compound & symmetry & functional & result \\
\hline
Pd2Zn3 & R-3m & r2SCAN & principal EFG component V_zz at the Pd site -6.00 ×10²¹ V/m²; η_Q(Pd) 0.00; magnitude of the Pd quadrupole coupling constant 95.7 MHz; highest Pd NQR frequency 28.7 MHz \\
O4SiSm2Te & Pbcm, no. 57 & r2SCAN & avg. Bader charge (Sm) 2.13 e; avg. Bader charge (Si) 3.29 e; avg. Bader charge (O) -1.60 e; avg. Bader charge (Te) -1.16 e \\